Simulation summary

| formula | symmetry | functional | result |
|---|---|---|---|
| Co2HfGe2 | I4/mmm, tetragonal | PET-OMat-S (machine-learned potential) | volume of the conventional unit cell (10 atoms) 145.3 Å³ |
| Pb3HfTi2O9 | Pmm2, orthorhombic | PBEsol | volume of the conventional unit cell (Z = 1) 197.6 Å³ |